Simulation summary

formula & functional & calculated smallest vertical QP gap minus fundamental QP gap (G₀W₀ without e–h interaction) [eV] \\
\hline
NaGaSi2O6 clinopyroxene & G₀W₀@r2SCAN & 0.08 \\